First-principles data

* Mg₃H₅F [P2/m, #10]: r2SCAN mean Bader basin volume V_Bader of Mg 5.6 Å³, mean Bader basin volume V_Bader of H 12.1 Å³, mean Bader basin volume V_Bader of F 14.6 Å³
* BaPd₂Sn₂ [C2/m, #12]: r2SCAN mean Bader basin volume V_Bader of Ba 27.1 Å³, mean Bader basin volume V_Bader of Pd 23.2 Å³, mean Bader basin volume V_Bader of Sn 26.6 Å³
* C₈H₈O₂ [P1̄, #2]: r2SCAN+rVV10 mean Bader basin volume V_Bader of C 9.7 Å³, mean Bader basin volume V_Bader of H 6.1 Å³, mean Bader basin volume V_Bader of O 16.4 Å³
* TiW₂Ir₉ [P4/mmm, #123]: r2SCAN mean Bader basin volume V_Bader of Ti 8.5 Å³, mean Bader basin volume V_Bader of W 11.9 Å³, mean Bader basin volume V_Bader of Ir 15.7 Å³
* LuTe₃ [Cmcm, #63]: r2SCAN+rVV10 mean Bader basin volume V_Bader of Lu 15.7 Å³, mean Bader basin volume V_Bader of Te 33.5 Å³
* BaRhO2 [Cmcm]: r2SCAN mean Bader basin volume V_Bader of Ba 24.0 Å³, mean Bader basin volume V_Bader of Rh 17.3 Å³, mean Bader basin volume V_Bader of O 13.2 Å³
* Sc₂ZrNbO [P4/mmm, #123]: r2SCAN mean Bader basin volume V_Bader of Sc 12.1 Å³, mean Bader basin volume V_Bader of Zr 18.9 Å³, mean Bader basin volume V_Bader of Nb 33.1 Å³, mean Bader basin volume V_Bader of O 11.1 Å³
* Cu₆GeMoS₈ [F4̄3m, #216]: r2SCAN mean Bader basin volume V_Bader of Cu 13.3 Å³, mean Bader basin volume V_Bader of Ge 13.1 Å³, mean Bader basin volume V_Bader of Mo 15.2 Å³, mean Bader basin volume V_Bader of S 22.7 Å³